First-principles data

Calculations on TiS₂O₆ (P3̄m1, no. 164) with r²SCAN+D3(BJ) yield a unit-cell volume of 120.0 Å³ and a number of atoms in the cell of 9. Calculations on RuCS (Pmn21) with PBE yield a unit-cell volume (Z = 2) of 71.32 Å³ and a volume per atom of 11.89 Å³. With PBE+U, we obtain for Li₂MoCo₃O₈ (Cc, no. 9) a volume of the unit cell (56 atoms) of 532.6 Å³. With r²SCAN+U, we obtain for PbCrF4 (P4/mbm) a volume of the unit cell (12 atoms) of 182.2 Å³. With r²SCAN+D3(BJ), we obtain for zirconium triselenide (P2₁/m, no. 11) a cell volume (Z = 2) of 191.6 Å³ and a volume per atom of 23.95 Å³. With r²SCAN+D4, we obtain for GeNCl (Pmn21) a volume of the conventional unit cell of 114.7 Å³ and a number of formula units Z of 2. Calculations on Al4TeSe2S (P3m1) with PBE+D3(BJ) yield a unit cell volume (8 atoms) of 200.9 Å³. Calculations on Na2CuAuO4 (P2/m) with r²SCAN+U yield a unit-cell volume of 99.92 Å³ and a number of atoms in the cell of 8. Calculations on Ba₂CaTe₃ (P3̄m1, no. 164) with N12 yield a unit cell volume (Z = 1) of 231.9 Å³ and a volume per atom of 38.64 Å³. With r2SCAN, we obtain for Li₂MgGeTe₄ (I4̄, no. 82) a unit cell volume (Z = 2) of 504.0 Å³ and a volume per atom of 31.50 Å³. With r²SCAN+U, we obtain for MgMoF6 (R-3) a volume of the unit cell (hexagonal axes, Z = 3) of 318.5 Å³. Calculations on Y2O2Te (I4/mmm) with r2SCAN yield a conventional cell volume of 191.9 Å³ and a number of formula units Z of 2. With PET-OMat-S (machine-learned potential), we obtain for Ge₅Sn₃ (P3m1, no. 156) a unit-cell volume (8 atoms) of 228.2 Å³ and a volume per atom of 28.53 Å³. Calculations on FeCo₈ (I4/mmm, no. 139) with r²SCAN+rVV10 yield a unit cell volume (Z = 2) of 197.6 Å³. Calculations on MnCo₄Al₂Cd (Pmmm, no. 47) with PET-OMat-S (machine-learned potential) yield a cell volume V (Z = 1) of 99.86 Å³. With BEEF-vdW, we obtain for K₂ZnGeO₄ (I4̄, no. 82) a cell volume V of 258.8 Å³ and a number of atoms in the cell of 16. Calculations on Mg3Rh3Ge (R-3m) with HSE06 yield a cell volume (hexagonal axes) of 333.0 Å³, a number of formula units Z of 3 and a volume per atom of 15.86 Å³. Calculations on sodium monophosphide (P4/mmm, no. 123) with PET-OMat-S (machine-learned potential) yield a conventional cell volume of 35.08 Å³ and a number of atoms in the cell of 2. Calculations on diantimony trioxide (P4₂/mcm, no. 132) with PBE yield a unit cell volume (10 atoms) of 157.9 Å³ and a volume per atom of 15.79 Å³. With r2SCAN, we obtain for CoAuAgSn2 (P3m1) a cell volume V (Z = 1) of 95.24 Å³. With PBEsol, we obtain for Pb₂CdSe₃ (Immm, no. 71) a conventional cell volume of 316.5 Å³, a number of formula units Z of 2 and a volume per atom of 26.37 Å³. Calculations on Cu₂InAlSe₄ (I4̄2m, no. 121) with r2SCAN yield a volume of the unit cell of 368.2 Å³, a number of formula units Z of 2 and a volume per atom of 23.01 Å³. Calculations on InBAsSb (Pmm2) with PET-OMat-S (machine-learned potential) yield a volume of the unit cell of 93.39 Å³, a number of formula units Z of 1 and a volume per atom of 23.35 Å³. With r2SCAN, we obtain for BaAl₂SiS₆ (P1, no. 1) a volume of the conventional unit cell (Z = 1) of 231.4 Å³.